DFT results

Q: What does DFT (r2SCAN) give for KSr3Nb4O12 (Im-3m, no. 229)?
A: The bulk modulus is 185 GPa.

Q: What does DFT (r2SCAN) give for amorphous W76Al24 (remark: a learned potential made the glass; some cells are partly ordered)?
A: The harmonic vibrational heat capacity per unit mass at 500 K is 0.166 J/(g K) and the harmonic vibrational heat capacity per unit mass at 600 K is 0.167 J/(g K).

Task: estimate the r2SCAN+rVV10 shifted to the HSE06 gap result for Cs5H4Br (C2/m, no. 12).
Answer: long-wavelength limit of the optical refractive index n_∞ 1.68, clamped-ion dielectric permittivity ε(∞) 2.82, optical constant n at 589 nm 1.72, optical birefringence (λ → ∞) 0.005, birefringence at 589 nm 0.006 and Abbe number (ν_d) 19

Q: What does DFT (r2SCAN) give for CaNiRuGa2 (I-4m2, no. 119)?
A: The bandwidth of hyperbolic dispersion is 0.00 eV and the mean imaginary dielectric constant ε₂ due to interband transitions at wavelengths of 800 to 2500 nm is 36.

Task: estimate the r2SCAN+SOC result for LaHfN2 (R-3m, no. 166).
Answer: formation energy -1.78 eV/atom

Task: estimate the r2SCAN+U result for ZnNiMnO4 (Imma, no. 74).
Answer: bulk modulus 183 GPa

Task: estimate the hybrid DFT (HSE06) result for CaAl2TeO6 (C2/c, no. 15).
Answer: calculated band gap E_g 4.51 eV

Q: What does DFT (r2SCAN) give for HfTa6Sn6 (P6/mmm)?
A: The ρλ along the worst axis is 33.8 ×10⁻¹⁶ Ω m².

Q: What does DFT (r2SCAN) give for TiMo2Ga (Ama2, no. 40)?
A: The unscreened intraband plasma energy is 3.05 eV, the minimum principal-axis bare plasma energy ħω_p,min is 2.80 eV, the lowest bulk plasmon energy is 20.47 eV, the solar absorptivity of the opaque material is 39 %, the daylight transmittance of a 10 nm film is 16 % and the bandwidth of hyperbolic dispersion is 0.00 eV.

Q: What does DFT (r2SCAN) give for TiFeGa2 (P4/mmm)?
A: The imaginary part of the dielectric constant due to interband transitions at 0.5 eV is 78, the imaginary part of the dielectric constant due to interband transitions at 0.75 eV is 47, the imaginary part of the dielectric constant due to interband transitions at 1 eV is 35, the imaginary part of the dielectric constant due to interband transitions at 1.25 eV is 32, the imaginary part of the dielectric constant due to interband transitions at 1.5 eV is 26 and the imaginary part of the dielectric constant due to interband transitions at 2 eV is 17.

Q: What does hybrid DFT (HSE06) give for KAgPo (P4/nmm, no. 129)?
A: The V/N is 33.2 A^3/atom.

Q: What does DFT (r2SCAN) give for Mg2GeSiN4 (Pmn21, no. 31)?
A: The a-axis hole mass m_h,a is 0.62 m₀ and the hole effective mass along c is 4.3 m₀.

Task: estimate the r2SCAN+U result for HgCr2(P2O7)2 (P-1, no. 2).
Answer: Hg 5d electron count per atom (filled states) 9.9, occupied Hg 5d band center relative to the valence band maximum -6.12 eV, Cr 3d electron count per atom (filled states) 4.0, occupied Cr 3d band center relative to the valence band maximum -2.53 eV, P 3p electron count per atom (filled states) 1.1 and occupied P 3p band center relative to the valence band maximum -6.35 eV

Q: What does r2SCAN+rVV10 give for ZrS2I2 (P-1, no. 2)?
A: The hull distance is 7 meV per atom, the E_coh per atom is 4.12 eV/atom, the theoretical density is 4.40 g/cm^3 and the ΔH_f (incl. SOC) is -1.105 eV/atom.

Q: What does r2SCAN and r2SCAN+rVV10 give for BaTeS2 (Imm2, no. 44)?
A: The static ε_r is 9.0.

Task: estimate the DFT (r2SCAN) result for CaB2C6 (Fmm2, no. 42) (300 K).
Answer: phononic part of the thermal conductivity for heat flow along the crystallographic a axis 84 W/(m K), LTC along the b-axis 10 W/(m K) and lattice thermal conductivity along [001] 74 W/(m K)

Task: estimate the r2SCAN+rVV10 with HSE06 band edges result for Zr on Y's site in Rb2YScTe4 (P2/m) (in the growth that favours it most).
Answer: formation energy (E_F = E_g/2) -0.04 eV

Q: What does MS0 give for the (10-10) surface of Ti3In3Al2 (P-62m) (12.8 Å film) (remark: doubtful: it includes the strain energy of another functional's geometry)?
A: The surface formation energy is 1.35 J/m^2.

Q: What does EAM (force field) give for Ni5Ag (P4/mmm, no. 123) (cell parameters taken from Ni5Cu) (remark: without LO-TO splitting)?
A: The maximum zone-center phonon frequency (no LO-TO splitting) is 343 cm^-1.

Task: estimate the DFT (r2SCAN) result for neutral antisite ruthenium on the cobalt sublattice in ZrRuCo2B (P4/mmm, no. 123) (periodic cell with 30 atoms).
Answer: D(E) averaged from about 0.4 eV below to about 0.4 eV above E_F 0.338 states/eV per atom, spin polarisation in the vicinity of the Fermi level -40.79 %, total spin moment per cell 6.985 μB and maximum local spin moment 0.918 μB

Q: What does r2SCAN+rVV10 and r2SCAN give for SrGe2F6 (C2/m)?
A: The most intense Raman peak is 127 cm^-1, the strongest Raman peak area as % of total spectral area is 35, the scattering efficiency of the strongest Raman line is 110 ×10⁻⁹ per cm per sr, the sum of the scattering efficiencies of all Raman lines is 320 ×10⁻⁹ per cm per sr and the orientationally averaged clamped-ion permittivity is 2.60.

Q: What does DFT (r2SCAN) give for MgZn2O3 (Cc)?
A: The clamped-ion dielectric permittivity ε(∞) is 3.69, the lattice contribution to the permittivity ε_latt is 3.90, the n is 1.92, the birefringence magnitude is 0.009, the sub-bandgap reflectance is 0.100 and the electronic contribution to the polarizability is 8.00 Å³ per formula unit.

Task: estimate the DFT (r2SCAN) result for Sc3CuGe3 (C2/m, no. 12).
Answer: nearest-neighbour bond length d(Cu–Ge) 2.38 Å, shortest Ge–Ge distance 2.56 Å and nearest-neighbour bond length d(Sc–Ge) 2.74 Å

Q: What does WC give for Au6In2Sn (C2/m, no. 12) (remark: doubtful: it relaxed to a cell whose proportions differ from the given one's by over 8%)?
A: The V/N is 19.4 A^3/atom.

Task: estimate the DFT (r2SCAN) result for Ag3Au3Sn2 (C2/m, no. 12).
Answer: C_abs/V of a small sphere in water (400–700 nm) 14 μm²/μm³ and C_abs/V of a small sphere in water (700–1350 nm) 3.4 μm²/μm³

Q: What does r2SCAN+U give for InUCl4 (C2/c, no. 15)?
A: The nearest-neighbour bond length d(U–Cl) is 2.73 Å and the nearest-neighbour bond length d(In–Cl) is 2.93 Å.

Task: estimate the DFT (r2SCAN) result for K3TaF8 (P63mc).
Answer: max. EO coefficient r_ij 0.18 pm/V, max. electro-optic FOM (n³r) 0.56 pm/V and maximum n³r/ε with ε along the applied field 0.09 pm/V

Task: estimate the r2SCAN+rVV10 result for ordered LaSb0.25As0.75 (Pmmm, no. 47).
Answer: V/N 30.8 A^3/atom

Q: What does DFT (r2SCAN) give for Sr2Au3Ga4Ge (P-4m2, no. 115)?
A: The electronic DOS at the Fermi energy is 0.41 per eV per atom.

Task: estimate the HSE06 with spin–orbit coupling result for mobile electrons in 2H-MoTe2 (P63/mmc, no. 194).
Answer: maximum S²σ/τ at 300 K for abs(S) ≥ 100 μV/K 23 ×10¹⁰ W/(m K² s)

Task: estimate the r2SCAN with hybrid band edges result for Al0.7Tm0.3O1.5 on top of 1L tungsten diselenide (remark: a learned potential made the glass; this method failed its lab check; 4f levels left out).
Answer: conduction band discontinuity (Al0.7Tm0.3O1.5 minus WSe2) 1.728 eV and valence band discontinuity (barrier for holes from WSe2 into Al0.7Tm0.3O1.5) 3.062 eV

Task: estimate the PET-OMAD-S (machine-learned potential) result for ordered Ta0.625Nb0.375 (P4/mmm, no. 123).
Answer: V/N 17.6 A^3/atom